1. In0.1875Ga0.8125As/InP on InP(110): HSE06 + SOC ΔEc (second layer relative to the first layer) 0.328 eV, ΔEv (first layer relative to the second layer) 0.526 eV, theoretical Eg(first layer) 0.530 eV, theoretical Eg(second layer) 1.38 eV
2. Mg3Zn4Al2 in C2/m, #12: DFT-r2SCAN shear modulus μ 27.1 GPa, elastic modulus 71.0 GPa, lateral contraction ratio ν 0.31, theoretical density 4.14 g cm⁻³, bulk modulus 60.0 GPa, A^U 0.67
3. Pb2Bi in P-3m1: optB86b-vdW theoretical density 11.19 g cm⁻³, N(EF) 0.601 per eV per atom
4. Ti4MoNi3 in Pmmm: DFT-r2SCAN mean Bader atomic volume of titanium 10.2 Å³, mean Bader atomic volume of molybdenum 19.9 Å³, mean Bader atomic volume of nickel 16.9 Å³
5. SrCu7Zn5 in Imm2, #44: DFT-r2SCAN plasma energy 5.64 eV, Fermi velocity vF (rms) 7.49 ×10⁵ m/s, λ × ρ0 12.2 ×10⁻¹⁶ Ω m², minimum plasma frequency 5.29 eV, plasma frequency along the direction where it is highest 5.96 eV, resistivity × MFP along the best axis 10.9 ×10⁻¹⁶ Ω m²
6. β-CsBiS2 in P2_1/c, #14: DFT-HSE06 ε_inf 5.24, refractive index n 2.29, refractive index anisotropy (Δn) 0.390, normal-incidence reflectivity from ε∞ 0.154, electronic part of the polarisability (αel) 18.6 Å³ per formula unit
7. Rb3CaZn2F9 in P-3m1: DFT-r2SCAN energy above the convex hull 2 meV/atom, E_coh 4.13 eV/atom, theoretical density 4.42 g cm⁻³
8. LaB2O4Cl in P-1, #2: DFT-r2SCAN size of the Cl NMR quadrupolar coupling CQ 6.94 MHz, highest Cl NQR frequency 3.67 MHz
9. AgHg2GaTe4 in I-42m: r2SCAN+rVV10 pressure coefficient of the band gap dE_g/dP 66.3 meV/GPa, theoretical band-gap deformation potential dE_g/d ln V -3.06 eV, theoretical volume deformation potential of the minimum direct band gap -3.06 eV, bulk modulus 46.1 GPa
10. Ta3MoCo2 in Fmm2, #42: DFT-r2SCAN size of the Co NMR quadrupolar coupling CQ 13.5 MHz, highest Co NQR frequency 2.86 MHz
11. PtBrCl3 in Cc, #9: r2SCAN+rVV10 ⟨q_Bader⟩(Pt) 0.96 e, ⟨q_Bader⟩(Br) -0.15 e, ⟨q_Bader⟩(Cl) -0.27 e
12. tetragonal zircon BiVO4 in I41/amd, interstitial Bi, in the growth that favours it most: r2SCAN with HSE06 band edges (remark: further charges may be stable) defect formation energy of the +3 charge state for EF at the valence band edge -4.82 eV, defect formation energy of the +2 charge state for EF at the valence band edge -1.72 eV, defect formation energy of the +1 charge state for EF at the valence band edge 1.81 eV